First-principles data

compound & space group & case & method & result & measured \\
\hline
La$_{8}$RuAg$_{2}$C & P$\bar{1}$, #2 & Mössbauer hyperfine parameters of 99Ru & r²SCAN & Ru Mössbauer shift δ (w.r.t. Ru metal) 0.48 mm/s & - \\
LiN3 & C2/m & N vacancy, site 2d at 0 0.5 0.5 & DD-RSH-CAM & charge-state transition level (1+/0) referenced to the VBM 4.68 eV; charge-state transition level (1+/0) under the CBM 2.35 eV; charge-state transition level (0/1-) referenced to the VBM 5.69 eV; charge-state transition level (0/1-) under the CBM 1.35 eV & - \\
Fe3Co6Ni2Pd4 & P1 & - & HSEsol & maximum spin magnetic moment on a single atom 3.275 Bohr magnetons & - \\
K$_{3}$RbCl$_{4}$F$_{4}$ & Amm2, #38 & - & HSE03 & bulk modulus B$_{0}$ 20 GPa & - \\
SiO$_{2}$ (100) (I$\bar{4}$2d) on a MgSc$_{2}$S$_{4}$ (100) substrate & - & - & r²SCAN+rVV10 & shortest nearest-neighbour distance across the interface 1.82 angstrom & - \\
AgAuBr2Cl2 & P-1 & -4.5% biaxial strain in the (001) plane & PET-MAD-S 1.6+D3(BJ) (machine-learned potential) & V/N 24.9 Å3/atom & - \\
BaMgMnS3 & Cmcm & - & r²SCAN & molecular-field ordering temperature 257 K; T$_{CW}$ -387 K; magnon bandwidth 34 meV; spin-wave velocity v$_{sw}$ (maximum) 21 km s⁻¹; spin-wave velocity along the slowest direction 1.5 km s⁻¹ & - \\
Ag2HgSnS4 & I-42m & (110) surface, ending in half a plane of Ag over S & r²SCAN+rVV10 & vertical relaxation of surface silver (negative towards the centre of the slab) -0.85 angstrom & - \\
TaON(100)/BaSnF₆(101̄0) junction & - & - & r²SCAN+rVV10 with HSE06 band edges & valence-band edge of TaON above that of BaSnF$_{6}$ 3.88 eV; conduction-band edge of TaON above that of BaSnF$_{6}$ -0.793 eV & - \\
MgBe$_{3}$S$_{2}$Te$_{2}$ & Amm2, #38 & - & PBEsol & lowest optical phonon frequency at Γ (imaginary shown as negative) 54.06 1/cm & - \\
Zr2CoNi & P21/m & +0.5% biaxial strain in the (001) plane & r²SCAN & lowest optical phonon frequency at Γ (imaginary shown as negative) 91.21 1/cm & - \\
LiCa$_{2}$ScTe$_{4}$ & P2/m, #10 & - & r²SCAN + spin-orbit coupling & VB spin splitting 0.00 meV; valence-band spin-splitting coefficient α 0.00 eV Å; magnitude of the conduction-band spin splitting 0.00 meV; conduction band spin splitting parameter α$_{c}$ 0.00 eV Å & - \\
Li(CF4)3(PF6) & P-1 & - & r²SCAN+rVV10 & crystal density 2.50 g/cc; cohesion energy 4.26 eV per atom & - \\
Nb3CrC4 & Pm-3m & - & HSE06 & calculated band gap 0.00 eV & - \\
YAgTe$_{2}$ & R$\bar{3}$m, #166 & - & r²SCAN+rVV10 & energy above the convex hull 155 meV/atom; cohesion energy 4.06 eV per atom; crystal density 5.11 g/cc; formation energy E$_{f}$ calculated with spin–orbit coupling (SOC) -0.919 eV per atom & YAgTe2 (trigonal, CuScS2 type, P3m1): density = 6.6 g/cm³ (X-ray) \\
MgPtTeO$_{6}$ & P$\bar{3}$1c, #163 & absolute temperature 300 K & r²SCAN & lattice heat conductivity 17 W/(m·K); monoisotopic lattice thermal conductivity 18 W/(m·K); κ$_{L}$ at 100 nm grain size 10 W/(m·K); thermal diffusivity of the lattice 6.6 mm²/s; isochoric volumetric heat capacity 2.61 MJ/(m³ K); mode-heat-capacity-weighted average anharmonic linewidth as a percentage of frequency 0.90 & - \\